First-principles data

When Au2Mg (#62) is calculated with r2SCAN+rVV10, the unit-cell volume (12 atoms) is 205.2 Å³ and the volume per atom is 17.10 Å³.

When In2Cu2Ni3Co (#69) is calculated with PET-OMat-S (machine-learned potential), the volume of the unit cell is 425.6 Å³ and the number of atoms in the cell is 32.

When Cd2SnRb2Te4 (#12) is calculated with GGA-PBEsol, the unit cell volume is 632.8 Å³, the number of formula units Z is 2 and the volume per atom is 35.15 Å³.

When vacancy-ordered double perovskite SnCs2Cl6 is calculated with LDA, the cell volume (Z = 4) is 1008 Å³.

We ran r2SCAN+U+rVV10 on FeCuBr3Cl (#1) and found that its unit-cell volume (Z = 1) is 160.6 Å³ and its volume per atom is 26.77 Å³.

When IrCaO3 (#63) is calculated with r2SCAN+rVV10, the unit cell volume is 223.6 Å³ and the number of formula units Z is 4.

When Hg2CdS3 (#36) is calculated with PET-OMat-S+D3(BJ) (machine-learned potential), the conventional cell volume is 617.3 Å³ and the number of atoms in the cell is 24.

We ran GGA-PBEsol on Bi3RuMn2O9 (C2/m) and found that its volume of the conventional unit cell is 359.6 Å³, its number of formula units Z is 2 and its volume per atom is 11.99 Å³.